Crystal  Space group  Theory  Permittivity at 633 nm (ε1)  Permittivity at 633 nm (ε2)
InGaSn2  P4/mmm  r2SCAN  -41  25
Ba4Sn5Ge2  P2/m  r2SCAN  -0.83  16